{"compound": "BaBi2O5", "space_group": "Cmcm", "method": "HSE06 + spin-orbit coupling", "undoped carriers of each sign (300 K) [per cm³]": 1.3e+19, "undoped carriers of each sign (600 K) [per cm³]": 4.6e+19, "undoped carriers of each sign (900 K) [per cm³]": 1.1e+20}